Simulation summary

1. Ag<sub>2</sub>Ni<sub>2</sub>RhO<sub>6</sub> (C2/m, No. 12): r2SCAN+U net spin moment 0.09 μB/atom
2. Sc3AsTe3 (I4132): HSE06 net spin moment 0.00 μB/atom